First-principles data

[PBEsol] hexagonal-diamond Ge [P63/mmc]: lowest optical phonon at the zone centre (negative if imaginary) = 45.79 cm⁻¹, mean linear thermal expansion coefficient at 300 K = 5.828 10⁻⁶/K, thermal expansion coefficient across the c axis at 300 K = 5.691 10⁻⁶/K, thermal expansion coefficient along the c axis at 300 K = 6.102 10⁻⁶/K, mean Grüneisen parameter at 300 K = 0.709, heat capacity at constant pressure at 300 K = 23.20 J/(mol K) [measured: Ge (Fd-3m): linear thermal expansion coefficient 5.75 10⁻⁶/K (273 to 373 K), Grüneisen parameter 0.72 (at normal volume (V/V0 = 1)); Ge (cubic, Fd-3m): linear thermal expansion coefficient 6.1 10⁻⁶/K; Ge (diamond cubic, Fd-3m): linear thermal expansion coefficient 5.7 10⁻⁶/K (298 K); Ge (diamond structure, Fd-3m): heat capacity 23.347 J/(mol K) (298.15 K)]